Simulation summary

With DFT (PBEsol), we obtain for Ir4Bi4TeS3 (R3, #146) a cell volume (hexagonal axes, 36 atoms) of 730.7 Å³ and a volume per atom of 20.30 Å³.
Calculations on NaBaSb (P-62m, #189) with r2SCAN meta-GGA yield a cell volume of 319.9 Å³, a number of atoms in the cell of 9 and a volume per atom of 35.54 Å³.
Calculations on Cd4SSe2Te (P2/m, #10) with HSE06 hybrid DFT yield a cell volume of 188.8 Å³ and a number of atoms in the cell of 8.
With r2SCAN meta-GGA, we obtain for Pt3PbSn5 (Imm2, #44) a cell volume (18 atoms) of 417.2 Å³.
With PET-OMat-S (machine-learned potential), we obtain for NaLi2Ce3S6 (C2/m, #12) a cell volume of 557.7 Å³ and a number of atoms in the cell of 24.
With r2SCAN meta-GGA, we obtain for NaMnVO4 (Cmcm, #63) a cell volume (28 atoms) of 344.4 Å³.
With vdW-DF3-opt2, we obtain for As2TeSe2 (C2/m, #12) a cell volume of 507.4 Å³ and a number of atoms in the cell of 20.
With r2SCAN+rVV10, we obtain for Sc4SnTe3 (I4/mmm, #139) a cell volume (16 atoms) of 403.5 Å³ and a volume per atom of 25.22 Å³.
Calculations on LiLaAs (P63/mmc, #194) with r2SCAN meta-GGA yield a cell volume (Z = 2) of 134.6 Å³ and a volume per atom of 22.44 Å³.
With r2SCAN+D4, we obtain for GaLuO3 (R-3) a cell volume (hexagonal axes) of 342.9 Å³, a number of formula units Z of 6 and a volume per atom of 11.43 Å³.
Calculations on GeSiO4 (I41md, #109) with rigid-ion Morse (force field) yield a cell volume of 213.5 Å³, a number of atoms in the cell of 24 and a volume per atom of 8.894 Å³.
With HSE06 hybrid DFT, we obtain for MgLi2SnS4 (P-42m, #111) a cell volume of 176.1 Å³ and a number of atoms in the cell of 8.
With r2SCAN meta-GGA, we obtain for La4B2N5 (C2/m, #12) a cell volume of 329.3 Å³ and a number of formula units Z of 2.
Calculations on ZnCdHgS3 (Cc, #9) with DFT (PBEsol) yield a cell volume of 548.9 Å³ and a number of formula units Z of 4.
With rVV10, we obtain for HfSn4S9Se (Cm, #8) a cell volume (Z = 2) of 716.4 Å³ and a volume per atom of 23.88 Å³.
With DFT-LDA, we obtain for CuGaI3Br (Cm) a cell volume (12 atoms) of 340.5 Å³ and a volume per atom of 28.38 Å³.
With r2SCAN+U, we obtain for YMnO2(BO3) (C2/m, #12) a cell volume (32 atoms) of 346.6 Å³.
With LDA+U, we obtain for UO3 (P212121) a cell volume (16 atoms) of 210.8 Å³ and a volume per atom of 13.17 Å³.
With HSE06 hybrid DFT, we obtain for anatase (titanium dioxide) a cell volume (12 atoms) of 135.9 Å³ and a volume per atom of 11.33 Å³.
Calculations on MnFeTe2 (Pccm, #49) with r2SCAN+rVV10 yield a cell volume (Z = 2) of 217.1 Å³.
With PET-OMat-S (machine-learned potential), we obtain for HfFeAs (P-62m) (remark: not the ground state) a cell volume (9 atoms) of 138.3 Å³.
With PET-OMAD-S (machine-learned potential), we obtain for Pt2Mo-type VNi2 (Immm) a cell volume of 65.87 Å³ and a number of atoms in the cell of 6.
Calculations on Ag2InGaSe4 (I-4, #82) with r2SCAN+rVV10 yield a cell volume of 417.0 Å³ and a number of formula units Z of 2.
Calculations on GdAgGe (P-62m) with optB86b-vdW yield a cell volume (Z = 3) of 187.7 Å³.